DFT results

ZnGeP2 (P-4m2) | DFT-r2SCAN | E_hull 28 meV per atom | cohesive energy 3.29 eV/atom | mass per unit volume 4.18 g/cm3 [experimental value: ZnGeP2 (chalcopyrite, I-42d): density = 4.17 g/cm³]
C₁₀H₁₈O₄ (No. 14) | r2SCAN+rVV10 | E_hull 78 meV per atom | cohesive energy 4.50 eV/atom | mass per unit volume 1.34 g/cm3
Cu1 S3 Sr1 Y1 (No. 63) | DFT-r2SCAN | E_hull 0.0 meV per atom | cohesive energy 5.07 eV/atom | mass per unit volume 4.27 g/cm3
CuNpCl6 (C2/m) | r2SCAN+rVV10 | E_hull 31 meV per atom | cohesive energy 3.75 eV/atom | mass per unit volume 4.16 g/cm3 | E_form (SOC) -1.634 eV/atom
LiSnAsF6 (P3) | r2SCAN+rVV10 | E_hull 106 meV per atom | cohesive energy 4.01 eV/atom | mass per unit volume 3.93 g/cm3 | E_form (SOC) -2.507 eV/atom
Br6 Ga1 K3 Tl2 (No. 12) | r2SCAN+rVV10 | E_hull 63 meV per atom | cohesive energy 2.98 eV/atom | mass per unit volume 4.29 g/cm3 | E_form (SOC) -1.333 eV/atom
orthorhombic scandium tungstate | DFT-r2SCAN | E_hull 0.0 meV per atom | cohesive energy 6.68 eV/atom | mass per unit volume 4.43 g/cm3 | E_form (SOC) -2.786 eV/atom [experimental value: density = 4.49 g/cm³, formation enthalpy = -4657 kJ/mol]
Ca2 Pa1 Se6 Tl3 (No. 12) | r2SCAN+rVV10 | E_hull 0.0 meV per atom | cohesive energy 4.32 eV/atom | mass per unit volume 6.65 g/cm3 | E_form (SOC) -1.413 eV/atom
manganese tetrachloride (No. 13) | r2SCAN+U+rVV10 | E_hull 67 meV per atom | mass per unit volume 2.86 g/cm3
O12 Sr3 V5 (No. 142) | r2SCAN+U | E_hull 32 meV per atom | mass per unit volume 4.57 g/cm3
Na2Mn2PdO6 (C2/m) | r2SCAN+U | E_hull 64 meV per atom | mass per unit volume 4.59 g/cm3
CHN₅O₃ (No. 9) | r2SCAN+rVV10 | E_hull 694 meV per atom | cohesive energy 4.18 eV/atom | mass per unit volume 2.06 g/cm3
Fe2 Li2 O5 Ti1 (No. 1) | r2SCAN+U | E_hull 45 meV per atom | mass per unit volume 4.57 g/cm3
Br5 Hg2 Li1 (No. 1) | r2SCAN+rVV10 | E_hull 53 meV per atom | cohesive energy 2.10 eV/atom | mass per unit volume 5.76 g/cm3 | E_form (SOC) -0.785 eV/atom
Ba3 Bi2 O9 Te1 (No. 165) | DFT-r2SCAN | E_hull 0.0 meV per atom | cohesive energy 4.67 eV/atom | mass per unit volume 7.39 g/cm3 | E_form (SOC) -2.032 eV/atom
C₆H₁₀INO₂ (No. 2) | r2SCAN+rVV10 | E_hull 184 meV per atom | cohesive energy 4.40 eV/atom | mass per unit volume 2.16 g/cm3 | E_form (SOC) -0.317 eV/atom